Simulation summary

crystal; symmetry; method; remark; net magnetic moment [μB per formula unit]
tetragonal FeCo2PdN; P4/mmm, No. 123; HSE12s; -; 7.18
perovskite GdScO3; -; r²SCAN; -; 0.00
tetragonal ScVGe; I4/mmm, No. 139; GGA-PBEsol; -; 0.00
triclinic NaLi4NbO5; P-1, No. 2; r²SCAN; -; 0.00
tetragonal WFe3Ni4; I4/mmm, No. 139; GGA-PBEsol; another spin order may be lower; 7.04
tetragonal Dy2S2Te; I4/mmm, No. 139; HSE; another spin order may be lower; 10.0
SrCaCo4O4; I422; GGA-PBEsol; another spin order may be lower; 4.07
orthorhombic Ti3Ni2Cu; Cmmm, No. 65; r²SCAN; -; 0.00